Zr2NbB6 (P6/mmm, hexagonal) by r2SCAN -> reflectivity at 450 nm 48 %, reflectivity at 550 nm 47 %, reflectivity at 633 nm 48 %, reflectivity at 650 nm 47 %
ScTaMn4 (R3m, rhombohedral) by r2SCAN -> reflectivity at 450 nm 54 %, reflectivity at 550 nm 55 %, reflectivity at 633 nm 57 %, reflectivity at 650 nm 57 %
Ag3Te2Se4 (C2/m) by r2SCAN+rVV10 -> reflectivity at 450 nm 46 %, reflectivity at 550 nm 47 %, reflectivity at 633 nm 48 %, reflectivity at 650 nm 48 %
WMoGe4 (P4/mmm, tetragonal) by r2SCAN -> reflectivity at 450 nm 59 %, reflectivity at 550 nm 56 %, reflectivity at 633 nm 57 %, reflectivity at 650 nm 58 %
YCuAgSi2 (I-4m2, tetragonal) by r2SCAN -> reflectivity at 450 nm 46 %, reflectivity at 550 nm 45 %, reflectivity at 633 nm 51 %, reflectivity at 650 nm 52 %
VFe2Ru (F-43m, cubic) by r2SCAN -> reflectivity at 450 nm 56 %, reflectivity at 550 nm 59 %, reflectivity at 633 nm 55 %, reflectivity at 650 nm 56 %
Pt5Zn2Al (Pbam) by r2SCAN -> reflectivity at 450 nm 60 %, reflectivity at 550 nm 65 %, reflectivity at 633 nm 68 %, reflectivity at 650 nm 69 %
Hf2PdPt (Amm2, orthorhombic) by r2SCAN -> reflectivity at 450 nm 46 %, reflectivity at 550 nm 51 %, reflectivity at 633 nm 56 %, reflectivity at 650 nm 57 %
Sc3Pt2In3 (P-62m, hexagonal) by r2SCAN -> reflectivity at 450 nm 47 %, reflectivity at 550 nm 56 %, reflectivity at 633 nm 62 %, reflectivity at 650 nm 63 %